Computed values

Formula	Space group	Functional	Result
BaPbSn	P3m1	DFT-r2SCAN	mean Bader charge (Ba) 1.24 e; mean Bader charge (Pb) -0.58 e; mean Bader charge (Sn) -0.65 e
Nb3WRe	Cmcm	DFT-r2SCAN	mean Bader charge (Nb) 0.66 e; mean Bader charge (W) -0.64 e; mean Bader charge (Re) -1.33 e
CaB2O4(I)	-	DFT-r2SCAN	mean Bader charge (Ca) 1.66 e; mean Bader charge (B) 2.42 e; mean Bader charge (O) -1.63 e
Pt2CuZn5	I4/mmm	DFT-r2SCAN	mean Bader charge (Pt) -0.86 e; mean Bader charge (Cu) -0.07 e; mean Bader charge (Zn) 0.36 e
TiZn2Al	P4/mmm	DFT-r2SCAN	mean Bader charge (Ti) 1.11 e; mean Bader charge (Zn) -0.66 e; mean Bader charge (Al) 0.21 e
BaCuCmTe3	Cmcm	r²SCAN+rVV10	mean Bader charge (Ba) 1.41 e; mean Bader charge (Cu) 0.16 e; mean Bader charge (Cm) 1.62 e; mean Bader charge (Te) -1.07 e
GdIn	Pmmm	DFT-r2SCAN	mean Bader charge (Gd) 1.14 e; mean Bader charge (In) -1.14 e
SrRh2Bi2	P21/m	DFT-r2SCAN	mean Bader charge (Sr) 1.43 e; mean Bader charge (Rh) -0.74 e; mean Bader charge (Bi) 0.03 e
B1 RbCl	-	r²SCAN+rVV10	mean Bader charge (Rb) 0.85 e; mean Bader charge (Cl) -0.85 e
Y2MnAg	P4/mmm	DFT-r2SCAN	mean Bader charge (Y) 1.41 e; mean Bader charge (Mn) -1.31 e; mean Bader charge (Ag) -1.51 e
MgGa2S4	I-42m	DFT-r2SCAN	mean Bader charge (Mg) 1.68 e; mean Bader charge (Ga) 1.33 e; mean Bader charge (S) -1.08 e
Cr6RuIr5	Immm	DFT-r2SCAN	mean Bader charge (Cr) 0.91 e; mean Bader charge (Ru) -0.50 e; mean Bader charge (Ir) -0.99 e
Cs2NaAu2	C2/c	DFT-r2SCAN	mean Bader charge (Cs) 0.66 e; mean Bader charge (Na) 0.73 e; mean Bader charge (Au) -1.02 e
(NH4)4(UO2)2(C2O4)3(SCN)2·2H2O	P-1	r²SCAN+rVV10	mean Bader charge (U) 3.08 e; mean Bader charge (C) 1.43 e; mean Bader charge (O) -1.18 e; mean Bader charge (N) -1.27 e; mean Bader charge (H) 0.53 e; mean Bader charge (S) 0.30 e
KCuSnCl6	P-31c	r²SCAN+rVV10	mean Bader charge (K) 0.87 e; mean Bader charge (Cu) 0.74 e; mean Bader charge (Sn) 2.11 e; mean Bader charge (Cl) -0.62 e
RhPdBi6	C2/m	r²SCAN+rVV10	mean Bader charge (Rh) -0.58 e; mean Bader charge (Pd) -0.52 e; mean Bader charge (Bi) 0.18 e
La4AuIn3	P4/mmm	DFT-r2SCAN	mean Bader charge (La) 1.25 e; mean Bader charge (Au) -1.48 e; mean Bader charge (In) -1.17 e
Cs2TlZn2F7	I4/mmm	DFT-r2SCAN	mean Bader charge (Cs) 0.90 e; mean Bader charge (Tl) 0.89 e; mean Bader charge (Zn) 1.51 e; mean Bader charge (F) -0.82 e
Mg3Hf2In3	Pmmm	DFT-r2SCAN	mean Bader charge (Mg) 1.42 e; mean Bader charge (Hf) 0.03 e; mean Bader charge (In) -1.44 e
RbHgCl3	C2/m	r²SCAN+rVV10	mean Bader charge (Rb) 0.87 e; mean Bader charge (Hg) 0.89 e; mean Bader charge (Cl) -0.59 e
LaMnAuGe2	I-4m2	DFT-r2SCAN	mean Bader charge (La) 1.54 e; mean Bader charge (Mn) 0.65 e; mean Bader charge (Au) -0.94 e; mean Bader charge (Ge) -0.62 e
Cs2PuO2Br4	P21/c	r²SCAN+U	mean Bader charge (Cs) 0.88 e; mean Bader charge (Pu) 2.50 e; mean Bader charge (O) -0.80 e; mean Bader charge (Br) -0.66 e
Bi2ZnF11	Ibam	DFT-r2SCAN	mean Bader charge (Bi) 2.82 e; mean Bader charge (Zn) 1.60 e; mean Bader charge (F) -0.66 e
La2CuGe3	P-6m2	DFT-r2SCAN	mean Bader charge (La) 1.51 e; mean Bader charge (Cu) -0.48 e; mean Bader charge (Ge) -0.85 e
C10H12Br2O2	P-1	r²SCAN+rVV10	mean Bader charge (C) 0.19 e; mean Bader charge (H) 0.07 e; mean Bader charge (O) -1.17 e; mean Bader charge (Br) -0.20 e
CaMg2AsN	P4/mmm	DFT-r2SCAN	mean Bader charge (Ca) 1.39 e; mean Bader charge (Mg) 1.64 e; mean Bader charge (As) -2.26 e; mean Bader charge (N) -2.41 e
La2YP2	P4/mbm	r²SCAN+rVV10	mean Bader charge (La) 1.34 e; mean Bader charge (Y) 0.99 e; mean Bader charge (P) -1.83 e
SrZn2Si2	P4/nmm	DFT-r2SCAN	mean Bader charge (Sr) 1.37 e; mean Bader charge (Zn) 0.00 e; mean Bader charge (Si) -0.68 e
Yb2Si2O7	C2/m	DFT-r2SCAN	mean Bader charge (Yb) 2.24 e; mean Bader charge (Si) 3.33 e; mean Bader charge (O) -1.59 e
BaPt2Ge2	C2/m	DFT-r2SCAN	mean Bader charge (Ba) 1.37 e; mean Bader charge (Pt) -0.87 e; mean Bader charge (Ge) 0.18 e
NiTiSnSe3	P21/m	r²SCAN+rVV10	mean Bader charge (Ni) 0.10 e; mean Bader charge (Ti) 1.67 e; mean Bader charge (Sn) 0.84 e; mean Bader charge (Se) -0.87 e
W5Mo11	Pm	DFT-r2SCAN	mean Bader charge (W) -0.13 e; mean Bader charge (Mo) 0.06 e